DFT results

Calculations on CoGaRhO4 in P4122 (at 300 K) with r2SCAN+U yield a cubic forces at classical thermal displacements percent of harmonic of 14, a four phonon percent of heat carrying phonons scattering of 3 and a tunnelling percent of conductivity of 1. With DFT-r2SCAN, we obtain for Ba2Sr(BO3)2 in C2/m (at T = 300 K) a cubic forces at classical thermal displacements percent of harmonic of 14, a four phonon percent of heat carrying phonons scattering of 13 and a tunnelling percent of conductivity of 14. With DFT-r2SCAN, we obtain for Ba2Si5N8 in Pmn21 (at T = 600 K) a cubic forces at classical thermal displacements percent of harmonic of 17, a four phonon percent of heat carrying phonons scattering of 8 and a tunnelling percent of conductivity of 15. Calculations on BaNd2CuO5 in P4/mbm (at 300 K) with DFT-r2SCAN yield a cubic forces at classical thermal displacements percent of harmonic of 15, a four phonon percent of heat carrying phonons scattering of 8 and a tunnelling percent of conductivity of 12. Calculations on Ca2NBr (calcium nitride bromide) in R-3m (at T = 600 K) with DFT-r2SCAN yield a cubic forces at classical thermal displacements percent of harmonic of 22, a four phonon percent of heat carrying phonons scattering of 15 and a tunnelling percent of conductivity of 9. With r2SCAN+rVV10, we obtain for ZrSiTe4 in Cmc21 (at T = 600 K) a cubic forces at classical thermal displacements percent of harmonic of 25, a four phonon percent of heat carrying phonons scattering of 9 and a tunnelling percent of conductivity of 3. Calculations on YMgInS4 in Imma (at 300 K) with DFT-r2SCAN yield a cubic forces at classical thermal displacements percent of harmonic of 21, a four phonon percent of heat carrying phonons scattering of 7 and a tunnelling percent of conductivity of 3. With r2SCAN+rVV10, we obtain for MoTeSe in R3m (at T = 300 K) a cubic forces at classical thermal displacements percent of harmonic of 13, a four phonon percent of heat carrying phonons scattering of 2 and a tunnelling percent of conductivity of 0.00. Calculations on PtSnSe4 in P2/m (at T = 300 K) with r2SCAN+rVV10 yield a cubic forces at classical thermal displacements percent of harmonic of 15, a four phonon percent of heat carrying phonons scattering of 4 and a tunnelling percent of conductivity of 0.00. Calculations on LaAgMo2O8 (silver lanthanum molybdate) in I-4 (at T = 600 K) with DFT-r2SCAN yield a cubic forces at classical thermal displacements percent of harmonic of 21, a four phonon percent of heat carrying phonons scattering of 24 and a tunnelling percent of conductivity of 46. Calculations on MnZrSe4 in C2/m (at T = 600 K) with r2SCAN+rVV10 yield a cubic forces at classical thermal displacements percent of harmonic of 27, a four phonon percent of heat carrying phonons scattering of 15 and a tunnelling percent of conductivity of 7. With DFT-r2SCAN, we obtain for Ca5As4P4 in C2/m (at T = 300 K) a cubic forces at classical thermal displacements percent of harmonic of 18, a four phonon percent of heat carrying phonons scattering of 14 and a tunnelling percent of conductivity of 7. Calculations on Co2Pd2O7 in Fd-3m (at 600 K) with r2SCAN+U yield a cubic forces at classical thermal displacements percent of harmonic of 18, a four phonon percent of heat carrying phonons scattering of 12 and a tunnelling percent of conductivity of 23. Calculations on AgZnMn4Se8 in F-43m (at T = 300 K) with DFT-r2SCAN yield a cubic forces at classical thermal displacements percent of harmonic of 23, a four phonon percent of heat carrying phonons scattering of 10 and a tunnelling percent of conductivity of 9. With DFT-r2SCAN, we obtain for Zn2Sn3O8 in C2/m (at T = 300 K) a cubic forces at classical thermal displacements percent of harmonic of 16, a four phonon percent of heat carrying phonons scattering of 5 and a tunnelling percent of conductivity of 1. Calculations on beta-TeO2 in Pbca (at 600 K) with r2SCAN+rVV10 yield a cubic forces at classical thermal displacements percent of harmonic of 21, a four phonon percent of heat carrying phonons scattering of 15 and a tunnelling percent of conductivity of 19.